Simulation summary

| Compound | Space group | Method | Result |
|---|---|---|---|
| tetragonal WRu₂Ga | P4/mmm | r²SCAN+SOC | unit-cell volume (4 atoms) 56.26 Å³ |
| CsLiH2 | R3m | r2SCAN | unit-cell volume (hexagonal axes) 229.6 Å³; number of formula units Z 3 |
| monoclinic Hf₂Ta₃Bi₄ | Cm | PET-MAD-S 1.6 (machine-learned potential) | unit-cell volume 428.9 Å³; number of formula units Z 2; volume per atom 23.83 Å³ |
| orthorhombic ScSbTe₃ | Pnma | PET-OMat-S (machine-learned potential) | unit-cell volume (20 atoms) 674.6 Å³ |
| wurtzite CdTe | P63mc | PET-MAD-S 1.6 (machine-learned potential) | unit-cell volume 140.9 Å³; number of formula units Z 2 |
| ScFe6Ge4 | R-3m | r2SCAN | unit-cell volume (hexagonal axes) 449.1 Å³; number of formula units Z 3 |
| KScHf2O6 | P4/mmm | SevenNet-0 (machine-learned potential) | unit-cell volume (10 atoms) 135.4 Å³ |
| tetragonal HfTe₄ | P4/mcc | PBEsol | unit-cell volume 300.1 Å³; number of formula units Z 2 |
| orthorhombic NiCu₃ | Cmmm | AM05 | unit-cell volume 87.90 Å³; number of formula units Z 2 |
| anatase-type ZrO₂ | I4₁/amd | PBE | unit-cell volume 173.5 Å³; number of atoms in the cell 12; volume per atom 14.46 Å³ |
| In2AlP3 | P3m1 | LDA | unit-cell volume 139.1 Å³; number of atoms in the cell 6 |
| SrMg2Rh2B | P4/mmm | r2SCAN | unit-cell volume 112.3 Å³; number of atoms in the cell 6 |